Simulation summary

Crystal	Theory	Relative energy vs. the sphalerite-type polymorph [meV/atom]
rock-salt BP	PET-OMAD-S (machine-learned potential)	934.6